DFT-r2SCAN gives NbSnO4 (001) (#8) a surface formation energy of 0.71 J m-2. SevenNet-0 (machine-learned potential) gives PbSnLi2Br6 (#6) an E_form of -1.24 eV atom⁻¹. optB86b-vdW predicts that MgLuCu3Ag (R3m) has an average DOS within approximately ±0.2 eV of the Fermi level of 0.494 states/eV per atom. HSE06+D3(BJ) gives C6H7N3O3 (#14) ((001)-plane biaxial strain: +1.6%, cell clamped out of plane) (remark: doubtful) a hole effective mass (harmonic mean over directions) of 5.688 m_e. DFT-r2SCAN predicts that ZnLiPO4 (#146) has a ΔE_hull of 0.0 meV/atom, a cohesive energy of 4.88 eV atom⁻¹ and a mass density of 3.41 g/cm³. DFT-r2SCAN predicts that AlBaGeH (#156) (at T = 600 K) has a lattice thermal conductivity of 3.9 W/m-K, an isotopically pure lattice thermal conductivity of 4.0 W/m-K, a lattice thermal conductivity including grain-boundary scattering (100 nm grains) of 3.0 W/m-K, a lattice thermal diffusivity αL of 2.3 mm²/s and an isochoric volumetric heat capacity of 1.72 MJ/(m³ K). r2SCAN with spin–orbit coupling predicts that p-type carriers in zircon-type VNdO4 has a thermoelectric power (TEP) at 600 K with doping of 1e+18 per cubic centimetre of 856 μV K⁻¹, a thermoelectric power (TEP) at 600 K with doping of 1e+19 per cubic centimetre of 658 μV K⁻¹, a thermoelectric power (TEP) at 600 K with doping of 1e+20 per cubic centimetre of 459 μV K⁻¹ and a thermoelectric power (TEP) at 600 K with doping of 1e+21 per cubic centimetre of 262 μV K⁻¹. DFT-r2SCAN gives Fe7B3 (#186) a rigidity modulus of 96.0 GPa, a Young modulus of 251 GPa, a Poisson's ratio ν of 0.30, a mass density of 7.35 g/cm³, a bulk modulus of 213 GPa and a universal elastic anisotropy index of 0.05. DFT-r2SCAN gives NaYBeF6 (P21/m) a mass density of 3.53 g/cm³, a decomposition energy ΔEd (compound minus competing phases) of 34 meV/atom and a cohesive energy of 5.40 eV atom⁻¹. DFT-r2SCAN predicts that Ni9Mg2Ba (#166) has an orbital-resolved DOS at EF for Ba 5d (eV⁻¹ per Ba atom) of 0.34 and an orbital-resolved DOS at EF for Ni 3d (eV⁻¹ per Ni atom) of 0.89. DFT-r2SCAN predicts that K3Ac2BiO6 (C2/m) has an actinium 6d occupation number per atom of 1.1, an occupied Ac 6d band centre relative to the VBM of -2.02 eV, an actinium 5f occupation number per atom of 0.5, an occupied Ac 5f band centre relative to the VBM of -1.53 eV, an oxygen 2p occupation number per atom of 4.9 and an occupied O 2p band centre relative to the VBM of -1.48 eV. r2SCAN+rVV10 predicts that ZrHTeCl (#160) has a theoretical smallest valence-to-conduction band separation at the same k-point of 2.07 eV and a theoretical band gap including spin-orbit coupling of 1.58 eV. DFT-r2SCAN predicts that PdCuBiS3 (#19) has an avg. Bader vol. (Bi) of 23.9 Å³, an avg. Bader vol. (Cu) of 13.3 Å³, an avg. Bader vol. (Pd) of 18.1 Å³ and an avg. Bader vol. (S) of 22.4 Å³. DFT-r2SCAN gives Co24OS32 (#8) (nonmagnetic calculation) an E_form of -0.45 eV atom⁻¹. r2SCAN+rVV10 shifted to the HSE06 gap gives ZrLa3K3Se8 (#166) a n∞ of 2.33, a clamped-ion dielectric permittivity ε(∞) of 5.41, a RI at 589 nm of 2.54, a long-wavelength birefringence of 0.200, an optical anisotropy Δn (589 nm) of 0.297 and a direct optical absorption onset E_onset at 1 μm⁻¹ of 2.69 eV. DFT-r2SCAN predicts that AlTi2Zr (#38) has an E_form of -0.25 eV atom⁻¹.